1. triclinic MnAl₂SeS₃ (No. 1): r2SCAN meta-GGA E_above_hull 4 meV per atom, E_coh 4.29 eV/atom, mass per unit volume 2.98 g cm⁻³
2. monoclinic zirconium tritelluride (No. 11): r²SCAN+rVV10 Zr 4d partial density of states at the Fermi level per eV per Zr atom 0.17, Te 5s partial density of states at the Fermi level per eV per Te atom 0.016, Te 5p partial density of states at the Fermi level per eV per Te atom 0.31
3. olivine-type Mn₂SiS₄ (No. 62): r2SCAN meta-GGA (remark: without scattering by spins) r2SCAN phonon thermal conductivity in the a direction at 300 K from Boltzmann transport theory 1.68 W m-1 K-1, component of the lattice thermal conductivity tensor along b at 300 K (DFT-r2SCAN, BTE) 2.41 W m-1 K-1, lattice thermal conductivity κL in the c direction at 300 K from the phonon BTE with the r2SCAN functional 3.36 W m-1 K-1, isotopically pure average lattice thermal conductivity at 300 K (r2SCAN, BTE) 2.52 W m-1 K-1, lattice thermal conductivity along the most conductive direction at 300 K (BTE, r2SCAN) 3.36 W m-1 K-1
4. orthorhombic ZrMoCo₂Si₂ (No. 31): r²SCAN+rVV10 mass per unit volume 7.52 g cm⁻³, E_compound − E_competing phases 14 meV per atom, E_coh 5.90 eV/atom, density of states at the Fermi level 0.41 per eV per atom
5. Au2O (Pn-3m): r²SCAN+rVV10 E_f 0.08 eV/atom
6. Sn2SeS (Pmn21), holes: r²SCAN + spin-orbit coupling (remark: The undoped crystal's own electrons and holes change the coefficient by 10 μV/K or more up to 10¹⁸ per cm³ at 900 K, and the second set's often at heavier doping and lower temperature too. Those values hang on the gap, and on giving electrons and holes the same relaxation time. r2SCAN usually makes a gap too narrow. HSE06 gives these bands a gap of 1.01 eV) thermopower S with 1e+18 carriers/cm³ at 300 K 499 μV/K, thermopower S with 1e+19 carriers/cm³ at 300 K 301 μV/K, thermopower S with 1e+20 carriers/cm³ at 300 K 112 μV/K, thermopower S with 1e+21 carriers/cm³ at 300 K 26 μV/K
7. tetragonal Li₂LaAlO₄ (No. 121), +2.4% biaxial strain in the (110) plane: DFT (PBEsol) lowest optical phonon frequency at Γ (imaginary shown as negative) 159.2 1/cm, ⟨ε∞⟩ 3.830, n∞ (orientational average) 1.957
8. WN(0001) [P6̄m2]/Sr(0001) [P6₃/mmc] junction: r²SCAN+rVV10 ideal work of separation (W_sep) 4.04 J m⁻², minimum atom–atom distance between film and substrate 2.28 angstrom, interfacial contact potential 4.30 eV
9. trigonal Sr₂Bi₂Se₅ (No. 164), at 300 K: r²SCAN+rVV10 median group velocity of heat-carrying phonons along the direction of lowest thermal conductivity 0.87 km/s, median τ of heat-carrying phonons along the direction of lowest κ 43 ps
10. tetragonal ScTiCu₄Ga₂ (No. 123): r2SCAN meta-GGA ηQ(Cu) 0.85, size of the Cu NMR quadrupolar coupling CQ 1.52 MHz, highest pure quadrupole resonance frequency of copper 0.847 MHz
11. SrAs (P-62m), (10-10) surface, ending in Sr over 2 As, Sr and Sr2As2, from the bulk band edges: HSE06 hybrid DFT surface ionization potential (IP) 3.33 eV
12. monoclinic Au₄GaSn (No. 12): r2SCAN meta-GGA electric field gradient (EFG) Vzz at gallium nuclei -10.2 ×10²¹ V/m², ηQ(Ga) 0.60, size of the Ga NMR quadrupolar coupling CQ 42.2 MHz, highest pure quadrupole resonance frequency of gallium 22.3 MHz, electric field gradient (EFG) Vzz at tin nuclei -17.7 ×10²¹ V/m², ηQ(Sn) 0.33
13. rhombohedral ordered Sn₀.₂₅Ge₀.₇₅Te (No. 160): r²SCAN+rVV10 average Bader volume of Sn 24.1 Å3, average Bader volume of Ge 22.1 Å3, average Bader volume of Te 35.0 Å3
14. rhombohedral Ba₃SrY₂Sb₂O₁₂ (No. 146), free carriers (electrons): HSE06 + spin-orbit coupling thermopower S with 1e+18 carriers/cm³ at 300 K -378 μV/K, thermopower S with 1e+19 carriers/cm³ at 300 K -190 μV/K, thermopower S with 1e+20 carriers/cm³ at 300 K -58 μV/K, thermopower S with 1e+21 carriers/cm³ at 300 K -40 μV/K
15. amorphous (SiO₂)₀.₇₈₈(La₂O₃)₀.₂₁₂: r²SCAN+rVV10 (remark: a learned potential made the glass) dens. 3.98 g cm⁻³
16. Cr2NiPd6 (Fmmm): r2SCAN meta-GGA 3d orbital population per Cr atom (occupied states) 4.8, barycentre of the filled part of the Cr 3d band referenced to the Fermi energy -1.98 eV, 3d orbital population per Ni atom (occupied states) 8.7, barycentre of the filled part of the Ni 3d band referenced to the Fermi energy -1.83 eV, 4d orbital population per Pd atom (occupied states) 9.3, barycentre of the filled part of the Pd 4d band referenced to the Fermi energy -3.00 eV